## orthorhombic KLa$_{2}$CuTeS$_{3}$ (No. 63)
PBEsol results
calculated band-gap energy: 1.33 eV

## trigonal Ge$_{3}$Si (No. 156), -4.5% biaxial (0001) strain at constant perpendicular cell length
PBEsol0 results
calculated band-gap energy: 0.98 eV

## monoclinic barium lanthanum niobium oxide Ba$_{2}$LaNbO$_{6}$ (No. 12), +2% biaxial (001) strain at constant perpendicular cell length
PBEsol results
calculated band-gap energy: 3.07 eV

## orthorhombic Li$_{2}$BeOF$_{2}$ (No. 36)
PBE0 results
calculated band-gap energy: 8.53 eV